First-principles data

Compound	Space group	Method	Remark	Mixing enthalpy with respect to P2/m TiPt3Se8 and P2/m TiHf3Se8 [meV/atom]
TiHfPt2Se8	P2/m	r2SCAN+D3(BJ)	doubtful: the cell and its end members may not have kept one structure	55.83